DFT results

Within hybrid DFT (HSE06), CsK2Mg3H9 in R-3m is found to have a calculated VBM–CBM gap of 3.68 eV.

Within DFT (PBEsol), bismuth orthoniobate in C2 is found to have an optical absorption threshold at 10 per micron of 3.470 eV, a reflectivity R(λ = 589 nm) of 20.18 %, a refractive index at 589 nm of 2.631, an extinction coefficient at 589 nm of 0.000, a refractive index at 193 nm of 1.999 and an extinction coefficient at 193 nm of 1.681.

Rb3KO2 in P-4m2 was studied in PET-OMat-S (machine-learned potential), where its lowest zone-center optical phonon frequency (negative if imaginary) equals 30.49 cm^-1.

Within DFT (r2SCAN), La3BiO7 in Cmcm (remark: without LO-TO splitting) is found to have a highest phonon wavenumber at q = 0 (without LO–TO splitting) of 649 cm^-1.

BaIn2F8 in C2/m was studied in DFT (r2SCAN), where its K/μ equals 2.84, its longitudinal sound velocity equals 5.06 km/s, its shear wave velocity equals 2.48 km/s, its mean acoustic wave velocity equals 2.78 km/s, its Debye temperature T_D equals 353 K and its minimal lattice thermal conductivity (k_min) equals 1.0 W m-1 K-1.

Interstitial As in LaZn3As3 in Pnma (in the growth that favours it most) was studied in r²SCAN with HSE06 band edges, where its formation energy for E_F in the middle of the band gap equals 2.09 eV.

Mg2Pt2Ga in C2/c was studied in DFT (r2SCAN), where its volume-normalized absorption cross section of a small nanosphere in water (400–700 nm) equals 20 μm²/μm³ and its volume-normalized absorption cross section of a small nanosphere in water (700–1350 nm) equals 5.5 μm²/μm³.

Within optPBE-vdW, Ti5In3 in Cmmm is found to have a density of states within about 0.2 eV of the Fermi energy of 1.295 states/eV per atom.

Within r²SCAN+rVV10, Na2CaCuBr5 in Cmc2_1 is found to have a Cu quadrupolar coupling constant C_Q (absolute value) of 10.4 MHz and a highest-frequency Cu NQR line of 5.49 MHz.

CsRbZn8Sb2Te6O32 in P2 was studied in DFT (r2SCAN), where its mass density equals 5.70 g/cm³, its energy relative to competing phases equals 51 meV/atom and its cohesive energy equals 3.84 eV atom⁻¹.

Within DFT (r2SCAN), La2Ag2Zn15 in R-3m is found to have a mean La Bader volume of 22.3 Å3, a mean Ag Bader volume of 18.6 Å3 and a mean Zn Bader volume of 15.6 Å3.

Within DFT (r2SCAN), TiPdPt4 in Cmmm is found to have a calculated electronic band gap E_g with SOC included of 0.00 eV.

Positive charge carriers (holes) in α-Y2TiO5 was studied in HSE06 with spin–orbit coupling, where its (PF/τ)_max (300 K) equals 19 ×10¹⁰ W/(m K² s) and its (PF/τ)_max (600 K) equals 23 ×10¹⁰ W/(m K² s).

Nitrogen on the oxygen site in lanthanum copper oxyselenide in P4/nmm was studied in r²SCAN with HSE06 band edges, where its transition level ε(0/-1) measured from the VBM equals 0.04 eV and its transition level ε(0/-1) measured down from the CBM equals 2.68 eV.

Within r²SCAN+rVV10, C12H12CuN2O7S in P-1 is found to have an E(VB) − E(VB−1) in the spin channel of the valence-band maximum of 0.06 eV.

Within PET-OMAD-S (machine-learned potential), Y3PtZn2 in P-3m1 is found to have a lowest zone-center optical phonon frequency (negative if imaginary) of 54.90 cm^-1.